Calculated properties

Formula; Symmetry; Method; Result
tetragonal W5MoAl2; No. 115; r²SCAN; "volume of the conventional unit cell (8 atoms) 122.6 Å³; volume per atom 15.32 Å³"
wurtzite indium nitride; -; PET-OMAD-S (machine-learned potential); "cell volume V (4 atoms) 62.12 Å³; volume per atom 15.53 Å³"